| Formula | Symmetry | System | Theory | Share of the lattice thermal conductivity that is tunnelling between modes at 300 K by the Boltzmann equation in a learned potential [%] | Share of the heat-carrying phonons' scattering that is by four-phonon collisions at 300 K by the Boltzmann equation in a learned potential [%] | Free path beyond which half of the heat is carried at 300 K by the Boltzmann equation in a learned potential [nm] | Lattice thermal conductivity along a at 300 K by the Boltzmann equation in a learned potential [W/(m K)] | Lattice thermal conductivity along b at 300 K by the Boltzmann equation in a learned potential [W/(m K)] | Lattice thermal conductivity along c at 300 K by the Boltzmann equation in a learned potential [W/(m K)] |
|---|---|---|---|---|---|---|---|---|---|
| Li3Zr4Ni4In3Pb | R3m | temperature: 300 | Boltzmann equation in PET-OMat, on a structure that the potential relaxed and DFT didn't | 3.05 | 5.4 | 36.0 | 5.63 | 5.63 | 4.16 |
| Sn2Ge | Cmcm | temperature: 300 | Boltzmann equation in PET-MAD, on a structure that the potential relaxed and DFT didn't | 1.19 | 14.5 | 177.4 | 8.21 | 8.14 | 5.17 |